Simulation summary

[DFT-r2SCAN] Ir₄Ga₃Al (P4/mmm, #123): g(E_F) = 0.25 per eV per atom
[DFT-r2SCAN] Li₃TaO₄ (Pmn2₁, #31): elastic tensor component C11 = 123 GPa, elastic tensor component C12 = 49.7 GPa, elastic tensor component C13 = 51.5 GPa, elastic tensor component C22 = 116 GPa, elastic tensor component C23 = 50.1 GPa, elastic tensor component C33 = 63.8 GPa
[r²SCAN with spin–orbit coupling] Ba3SeS2 (P-3m1): split-off energy Δ_so = 0.26 eV, energy separation of the spin-split valence bands = 0.00 meV, spin-splitting coefficient α_VB = 0.00 eV Å, spin splitting of the conduction band = 0.00 meV, conduction-band spin-splitting coefficient α = 0.00 eV Å
[DFT-r2SCAN] AgAu₂Zn (Immm, #71): Ag 4d contribution to N(E_F) in states per eV per Ag atom = 0.037, Au 5d contribution to N(E_F) in states per eV per Au atom = 0.091, Zn 3d contribution to N(E_F) in states per eV per Zn atom = 0.005
[DFT-PBEsol] MnIr₅ (P2/m, #10): plasma frequency per spin channel = 4.3 eV, density of states at the Fermi level per spin = 0.39 per eV per atom, EPC constant λ (each spin) = 0.41, electron–phonon transport coupling constant λ_tr for carriers of either spin = 0.43
[r²SCAN+U] MnWO₄ (P2₁/c, #14): size of the spin moment per manganese atom with spin-orbit interaction included = 4.15 μB
[r²SCAN+U] Ca₂NbMoO₆ (C2/m, #12): elastic tensor component C44 = 98.1 GPa, elastic tensor component C55 = 97.1 GPa, elastic tensor component C66 = 56.7 GPa, elastic tensor component C15 = 23.0 GPa, elastic tensor component C25 = -32.8 GPa, elastic tensor component C35 = -30.0 GPa
[r²SCAN+rVV10] anti-Th3P4-type Y₄Sb₃: Y 4d orbital occupancy per atom = 2.2, centre of gravity of the occupied Y 4d states with respect to the Fermi energy = -2.45 eV, Sb 5s orbital occupancy per atom = 1.5, centre of gravity of the occupied Sb 5s states with respect to the Fermi energy = -9.92 eV, Sb 5p orbital occupancy per atom = 3.8, centre of gravity of the occupied Sb 5p states with respect to the Fermi energy = -3.14 eV
[DFT-HSE06] PdAgSn₂ (P3̄m1, #164), (112̄0) slab, film thickness 10.4 Å (remark: doubtful: it includes the strain energy of another functional's geometry): surface energy per unit area = 0.83 J m-2
[r²SCAN+rVV10] AgSn5Te6 (C2/m): avg. Bader vol. (Ag) = 21.6 Å^3, avg. Bader vol. (Sn) = 24.9 Å^3, avg. Bader vol. (Te) = 35.9 Å^3
[r²SCAN+rVV10] Fm-3m TbAs(100) on P63/mmc BN(0001) (remark: this method failed a lab check: work of separation): work of separation = 0.36 J m-2
[DFT (LDA)] SnPt₂SSe₅ (P3m1, #156) (remark: doubtful: it relaxed to a cell whose proportions differ from the given one's by over 8%): average volume per atom = 20.5 Å3/atom
[DFT-PBEsol] Ni₉GeSb₂ (P4/mmm, #123): compression modulus = 201 GPa
[HSE06+BSE] Rb₃ClBr₂ (P3̄m1, #164), external pressure of 0.5 GPa: binding energy of the lowest zero-momentum exciton = 0.926 eV, first bright exciton energy E_X = 4.730 eV, refractive index at λ = 589 nm from the Bethe–Salpeter equation = 1.761
[DFT-HSE06] ScPb₂BiO₆ (P2₁/c, #14), neutral Sc_Pb, supercell of 40 atoms: calculated occupied-unoccupied gap = 0.000 eV
[DFT-r2SCAN] pyroxene-type BiGaO₃, (001) slab: surface energy per unit area = 0.66 J m-2
[r²SCAN with HSE06 band edges] Ga₅P₃Se₃ (Pmm2, #25), F_Se, Wyckoff site 1b, x = 0, y = 0.5, z = 0.26, growth conditions minimizing the defect formation energy: charge-state +1 formation energy (E_F at the VB maximum) = 0.27 eV, charge-state -1 formation energy (E_F at the VB maximum) = 2.33 eV
[DFT-r2SCAN] La2ScAu3Ge4 (P-4m2): absorption cross section per unit volume of a small sphere in water from 400 to 700 nm = 13 μm²/μm³, absorption cross section per unit volume of a small sphere in water from 700 to 1350 nm = 5.6 μm²/μm³
[DFT-r2SCAN] BaScS2F (P4/mmm): lowest q = 0 optical phonon frequency ν_opt (minus sign if imaginary) = 70.62 1/cm, mean κ_lat (T = 300 K) = 4.753 W/(m·K), lattice thermal conductivity κ_⊥ (normal to c) at room temperature = 4.351 W/(m·K), lattice contribution to the c-axis thermal conductivity at room temperature = 5.556 W/(m·K), directionally averaged lattice thermal conductivity at room temperature without isotope scattering = 4.766 W/(m·K)
[vdW-DF3-opt2] BaSO4 (Pnma): G_iso = 20.5 GPa, isotropic Young's modulus = 55.3 GPa, orientation-averaged Poisson's ratio = 0.346, elastic constant C11 = 98.6 GPa, elastic constant C12 = 54.6 GPa, elastic constant C13 = 35.1 GPa [expt.: shear modulus = 22.8 GPa (barite), Young's modulus = 57.8 GPa (barite, polycrystal, natural massive barite), Poisson's ratio = 0.32 (barite, isotropic polycrystalline average)]
[r²SCAN with HSE06 band edges] arsenopyrite-type RuSbTe (P21/c), O on Te's site (remark: further charges may be stable): emission bandwidth at room temperature for electron capture by a center of charge +1 = 0.26 eV
[strained cells' levels (r²SCAN, without spin-orbit coupling)] MgCd4Se5 (I-4): hole deformation potential = 1.1 eV
[PET-OMat-S (machine-learned potential)] In₃Al₂Sb₂As₃ (Imm2, #44), under biaxial strain of +3% in the (010) plane: E(ε) − E(0) = 14.92 meV atom⁻¹, average in-plane stress (tensile positive) = 2.640 GPa
[DFT-HSE06] Pt2Ge2TeS (P21), at 5 GPa: average volume per atom = 18.2 Å3/atom